DFT results

At the r2SCAN level, YAgO2 (yttrium silver oxide) (R-3m, no. 166) shows a highest Γ-point phonon frequency without LO–TO splitting of 609 cm⁻¹, a frequency of the most intense Raman mode in the 120–400 cm⁻¹ range of 372 cm⁻¹, a Raman efficiency of the most intense line between 120 and 400 cm⁻¹ of 137.5 10⁻⁹ per cm and steradian, a combined scattering efficiency of all Raman peaks from 120 to 400 cm⁻¹ (longitudinal optical phonons omitted) of 137.5 10⁻⁹ per cm and steradian and a peak area of the strongest Raman mode in the 120–400 cm⁻¹ region normalized to the area of the entire spectrum of 74 %. According to r2SCAN, LuIr3Si2 (lutetium iridium silicide) (P6/mmm, no. 191) has a highest Γ-point phonon frequency without LO–TO splitting of 473 cm⁻¹, a wavenumber of the softest optical phonon of 8 cm⁻¹ and a frequency of Lu vibrating in phase with its periodic images of 64 cm⁻¹.